{"compound": "BN", "space_group": "P63/mmc", "system": "(0001) surface, ending in BN over BN", "method": "r2SCAN+rVV10", "cleavage energy [meV/Å²]": 20.0, "direction-averaged surface stress (tensile positive) [N/m]": 0.0}